Compound; Symmetry; Method; Remark; Result
HfTiGe4; #22; DFT-r2SCAN; -; magnetic moment per formula unit 0.00 μB
AgTaO3; #167; DFT-r2SCAN; -; total spin moment per formula unit 0.00 μB
Tl2MnPdCl6; R32; r²SCAN+U; -; net moment per formula unit 0.00 μB
Li6NiN3; #3; DFT-r2SCAN; -; magnetic moment per formula unit 0.00 μB
Cs4CrP2Cl; #87; r²SCAN+rVV10; the magnetic order is undecided; total spin moment 3.00 μB per formula unit
Sc3CoIn3Ge2; P-62m; DFT-r2SCAN; -; magnetic moment per formula unit 0.00 μB
BaSr2WO6; #146; PBE0; -; magnetic moment 0.00 μB/formula unit
FeCl2; #34; DFT-PBEsol; -; net magnetic moment per formula unit 0.00 μB
Zn3Te2Se; #9; DFT-HSE06; -; net moment 0.00 μB/formula unit
RbLaF4; #141; DFT-r2SCAN; -; total spin moment 0.00 μB per formula unit
SrV3O8; #12; r²SCAN+U; the magnetic order is undecided; magnetic moment 1.00 μB per formula unit
YCrO4; I41/amd; r²SCAN+D3; D3 may have made this false; magnetic moment 1.00 μB per formula unit
Zn2In2RhVO9; #63; DFT-r2SCAN; -; total spin moment 0.00 μB/formula unit
GaTiTaO6; #102; DFT-r2SCAN; -; total magnetic moment per formula unit 0.00 μB
RbCoO6Cl; #149; DFT-PBEsol; another spin order may be lower; total spin moment 1.00 μB/formula unit
PtRu2(NH3)10Cl10; C2/m; r²SCAN+rVV10; -; total magnetic moment 2.00 μB per formula unit